Computed values

| Formula | Space group | System | Theory | Result |
|---|---|---|---|---|
| Hf6 O1 Zn6 | Fd-3m, no. 227 | O 1s core level, reference: IrO2, in space group 136 | r2SCAN meta-GGA | XPS binding energy referenced to E$_F$ 531.75 eV; shift in binding energy 1.75 eV; initial-state CLS 1.22 eV; final-state screening contribution to the chemical shift 0.53 eV |
| O2 Zr3 | R-3c, no. 167 | Zr 3d5/2 core level | HSE06 hybrid DFT | XPS binding energy referenced to E$_F$ 178.69 eV |